| compound | symmetry | case | functional | remark | result |
|---|---|---|---|---|---|
| Zn0.062Ge0.938Se | Pnma | random alloy | DFT-HSE06 | - | band gap from the valence band maximum to the conduction band edge near k = (0, 0.38, 0) 1.54 eV; band gap from the valence band maximum to the conduction band edge near k = (0, 0.31, 0.23) 1.67 eV |
| Zr3TaCr8 | Cm | Mo-for-Zr substitution (Mo_Zr) (next to 12 Cr, 3 Ta and 1 Zr), 1 out of 9 | DFT-HSE06 | - | N(E) within ~0.4 eV of E_F 0.440 states/eV per atom |
| melt-quenched amorphous zinc germanium indium oxide (Zn0.56Ge0.24In0.2O1.34) | - | - | r²SCAN+rVV10 | a learned potential made the glass | mean Born effective charge of germanium 3.37 e; mean Born effective charge of indium 3.20 e; mean Born effective charge of oxygen -1.97 e; mean Born effective charge of zinc 2.13 e |
| ScZrFeRh | P4mm | - | DFT-r2SCAN | - | imaginary part of the dielectric constant due to interband transitions at 0.5 eV 63; imaginary part of the dielectric constant due to interband transitions at 0.75 eV 47; imaginary part of the dielectric constant due to interband transitions at 1 eV 34; imaginary part of the dielectric constant due to interband transitions at 1.25 eV 29; imaginary part of the dielectric constant due to interband transitions at 1.5 eV 26; imaginary part of the dielectric constant due to interband transitions at 2 eV 21 |
| BaLaAu2 | Pmn21 | - | DFT-r2SCAN | - | 5d-projected local density of states at the Fermi level per eV per barium atom 0.92; 5d-projected local density of states at the Fermi level per eV per lanthanum atom 1.41; 4f-projected local density of states at the Fermi level per eV per lanthanum atom 0.14; 5d-projected local density of states at the Fermi level per eV per gold atom 0.052 |
| CuZrTiO5 | P212121 | - | DFT-HSE06 | - | computed lowest direct bandgap 3.88 eV |
| V5RhIn2 | P-4m2 | +4.5% shear strain between [100] and [001] | DFT-PBEsol | - | N(E) within ~0.2 eV of E_F 0.762 states/eV per atom; strain energy per atom 3.685 meV/atom; τ_shear 1.948 GPa |
| RhGeTe3 | R-3 | O-for-Te substitution (O_Te), Δμ at the growth limit of lowest defect ΔH_f | r²SCAN+rVV10 with HSE06 band edges | - | E_f(q = 0, E_F = E_VBM) 2.98 eV; E_f(q = -1, E_F = E_VBM) 3.38 eV; E_f(q = -2, E_F = E_VBM) 4.11 eV |
| KSe3 | C2 | electrons | HSE06 + SOC | - | thermopower at room temperature for a doping level of 1e+18 cm⁻³ -468 μV/K; thermopower at room temperature for a doping level of 1e+19 cm⁻³ -279 μV/K; thermopower at room temperature for a doping level of 1e+20 cm⁻³ -141 μV/K; thermopower at room temperature for a doping level of 1e+21 cm⁻³ -49 μV/K |
| BiAs3Se6 | P2_1/m | under biaxial strain of -1.5% in the (001) plane | B3LYP | - | computed E_g 1.56 eV |
| ScHf3Fe8 | R3m | - | DFT-r2SCAN | - | 3d-projected local density of states at the Fermi level per eV per scandium atom 0.31; 5d-projected local density of states at the Fermi level per eV per hafnium atom 0.47; 3d-projected local density of states at the Fermi level per eV per iron atom 0.37 |
| Hf3ZrPd2 | P4mm | - | DFT-r2SCAN | - | computed E_g 0.00 eV |
| Ni9Se8 | Fm-3m | - | DFT-r2SCAN | - | 3d-projected local density of states at the Fermi level per eV per nickel atom 0.78; 4p-projected local density of states at the Fermi level per eV per selenium atom 0.51 |
| hexagonal LaZn5 (11-21) contact on cubic CaO (100) | - | - | r²SCAN+rVV10 with HSE06 band edges | this method failed a lab check: a barrier's change between two metals on one substrate | electron Schottky barrier 2.07 eV; hole Schottky barrier 3.24 eV |
| MgZnGe2O6 | C2/c | holes | r²SCAN + SOC | - | thermopower at 600 K for a doping level of 1e+18 cm⁻³ 837 μV/K; thermopower at 600 K for a doping level of 1e+19 cm⁻³ 639 μV/K; thermopower at 600 K for a doping level of 1e+20 cm⁻³ 440 μV/K; thermopower at 600 K for a doping level of 1e+21 cm⁻³ 243 μV/K |
| Sc3Mg2Pd3 | P6_3/mcm | - | DFT-r2SCAN | - | heat of formation -0.69 eV per atom |